Simulation summary

According to DFT-r2SCAN, La5RhSn2 [Pbam] has an ε_1 at 633 nm of 2.0 and an optical dielectric constant (imaginary part, 633 nm) of 17.

According to DFT-r2SCAN, Rh4Sn3Sb [Pm] has a L* of 78, an a* coordinate in CIELAB color space of 0.00, a colour coordinate b* of 7 and a CIELAB chroma C* of 7.

At the r2SCAN+rVV10 shifted to the HSE06 gap level, K2Pb2Te2Se [C2/m] shows a calculated E_onset − E_g of 0.26 eV, an absorption threshold for vertical transitions at α = 10 μm⁻¹ of 1.97 eV, an α_dir(589 nm) of 23 per μm and a η_max of an ideal 0.5 μm thick solar cell (direct transitions only) of 25.2 %.

According to r2SCAN + SOC, hole transport in Ag2InBSe4 [I-4, no. 82] (remark: The undoped crystal's own electrons and holes change the coefficient by 10 μV/K or more up to 10¹⁸ per cm³ at 900 K, and the second set's often at heavier doping and lower temperature too. Those values hang on the gap, and on giving electrons and holes the same relaxation time. r2SCAN usually makes a gap too narrow. HSE06 gives these bands a gap of 1.51 eV) has a maximum PF/τ at 300 K of 23 ×10¹⁰ W/(m K² s), a maximum PF/τ at 600 K of 49 ×10¹⁰ W/(m K² s) and a maximum PF/τ at 900 K of 62 ×10¹⁰ W/(m K² s).